{"formula": "titanium aluminum boride (TiAlB₄)", "sg": "No. 191", "xc": "DFT (r2SCAN)", "volume of the conventional unit cell [Å³]": 101.9, "number of atoms in the cell": 12, "volume per atom [Å³]": 8.493}
{"formula": "Os₂AgAu₂Al₃ intermetallic", "sg": "No. 123", "xc": "DFT (PBEsol)", "conventional cell volume (8 atoms) [Å³]": 118.6}
{"formula": "In₃PAs₂", "sg": "No. 156", "xc": "PET-OMAD-S (machine-learned potential)", "unit-cell volume (6 atoms) [Å³]": 163.7}
{"formula": "8H-ZnS", "sg": "P63mc", "xc": "DFT (PBE)", "cell volume [Å³]": 322.1, "number of atoms in the cell": 16}
{"formula": "aluminum zirconium oxide (Al₂ZrO₅)", "sg": "No. 63", "xc": "hybrid DFT (HSE06)", "volume of the unit cell (32 atoms) [Å³]": 355.4}
{"formula": "cesium iridium sulfide (Cs₄IrS₄)", "sg": "No. 12", "xc": "MACE-MPA-0 (machine-learned potential)", "remark": "not the ground state", "unit-cell volume [Å³]": 671.1, "number of formula units Z": 2}
{"formula": "CaTaBO₅", "sg": "No. 15", "xc": "DFT (r2SCAN)", "unit cell volume (Z = 4) [Å³]": 353.3}
{"formula": "PoSe2", "sg": "C2/m", "xc": "r²SCAN+rVV10", "unit cell volume [Å³]": 174.9, "number of atoms in the cell": 6}
{"formula": "Ga₂PAs", "sg": "No. 156", "xc": "PET-OMAD-S (machine-learned potential)", "volume of the conventional unit cell [Å³]": 170.9, "number of formula units Z": 2, "volume per atom [Å³]": 21.37}
{"formula": "MoPt2Ni", "sg": "P4/mmm", "xc": "hybrid DFT (HSE06)", "unit cell volume (4 atoms) [Å³]": 56.81}
{"formula": "lanthanum rhenium germanide (LaRe₆Ge₂)", "sg": "No. 123", "xc": "DFT (r2SCAN)", "volume of the unit cell [Å³]": 153.4, "number of formula units Z": 1}
{"formula": "Sc3Cu8Ag", "sg": "P3m1", "xc": "DFT (r2SCAN)", "volume of the unit cell (Z = 1) [Å³]": 171.8}